First-principles data

We ran r2SCAN+rVV10 on hexagonal Ti₃Te₄ [P6₃/m] and found that its total m_s (with SOC) is 0.47 μB per formula unit.
When monoclinic Ba₄RhBi [C2/c] is calculated with r2SCAN, the total m_s (with SOC) is 0.26 μB per formula unit.
When triclinic Li₄Sn₃V₅O₁₆ [P1] is calculated with r2SCAN+U, the total m_s (with SOC) is 9.00 μB per formula unit.
When hexagonal Sc₆AlSb₂ [P6̄2m] is calculated with r2SCAN, the total m_s (with SOC) is 5.75 μB per formula unit.
We ran r2SCAN on monoclinic Ce₈TaS₁₇ [C2/m] and found that its total m_s (with SOC) is 2.90 μB per formula unit.
When FrKN4 [I41/amd] is calculated with r2SCAN, the total m_s (with SOC) is 1.59 μB per formula unit.
When orthorhombic La₃Al₂Sn₃ [Cmcm] is calculated with r2SCAN, the total m_s (with SOC) is 0.83 μB per formula unit.
When orthorhombic NiSbSe [Pmn2₁] is calculated with r2SCAN, the total m_s (with SOC) is 0.05 μB per formula unit.
We ran r2SCAN on orthorhombic Ti₃Ta₃Sn₂ [Pmm2] and found that its total m_s (with SOC) is 3.54 μB per formula unit.
When rhombohedral BaYbPBr [R3m] is calculated with r2SCAN+rVV10, the total m_s (with SOC) is 0.10 μB per formula unit.
We ran r2SCAN on monoclinic NiPtZn [Cm] and found that its total m_s (with SOC) is 0.62 μB per formula unit.
We ran r2SCAN+rVV10 on monoclinic Ag₂PbInBr₈ [P2/m] and found that its total m_s (with SOC) is 0.52 μB per formula unit.